DFT results

monoclinic Bi₂NiMnO₆ (space group C2/c); r²SCAN+U; net magnetization: 0.50 μ_B/atom [measured: Bi2NiMnO6 (C2): saturation moment per atom = 0.4 μB (bulk)]
trigonal Fe₂Co₃Ge (space group P3̄m1), [0001] axis strained uniaxially by -2%; MS-PBEl; net magnetization: 1.78 μ_B/atom
tetragonal Ag₃Te₂ (space group P4̄2₁m); r2SCAN; net magnetization: 0.00 μ_B/atom
monoclinic Sr₂TaN₃ (space group C2/c); HSE06; net magnetization: 0.00 μ_B/atom